ZrNb2N3 (P-3m1) by PET-OMAD-S (machine-learned potential) -> cell volume V (6 atoms) 65.30 Å³
Fe4Co8Ga3Ge (R-3m) by r²SCAN -> cell volume V (hexagonal axes) 548.6 Å³, number of formula units Z 3